Simulation summary

## HfRu(110) on a rhombohedral MoS2(0001) substrate
r2SCAN+rVV10 results
shortest distance across the interface: 2.30 Å
interface dipole (ID): -0.49 eV

## Zr3Al3C5(0001) on a CaNb2O6(100) substrate
r2SCAN+rVV10 results
shortest distance across the interface: 1.72 Å
interface dipole (ID): 2.53 eV

## ZrC(100) on an Y2MoO6(110) substrate
r2SCAN+rVV10 results
shortest distance across the interface: 1.85 Å
interface dipole (ID): -2.06 eV

## Au(111) on a BeTe(111)A substrate, coincidence cell 4
r2SCAN+rVV10 results
shortest distance across the interface: 2.32 Å
interface dipole (ID): -0.780 eV

## Pm-3m NdZn(100) on Pnma SrTa2O6(001)
r2SCAN+rVV10 results
shortest distance across the interface: 2.36 Å
interface dipole (ID): -0.16 eV

## Ag(100) on a CdCN2(01-12) substrate
r2SCAN+rVV10 results
shortest distance across the interface: 2.39 Å
interface dipole (ID): 0.24 eV

## Pm-3m TiRe(110) on Fm-3m MgS(100)
r2SCAN+rVV10 results
shortest distance across the interface: 2.49 Å
interface dipole (ID): 2.19 eV

## TaO2(100) on a SrMg2Bi2(0001) substrate
r2SCAN+rVV10 results
shortest distance across the interface: 1.97 Å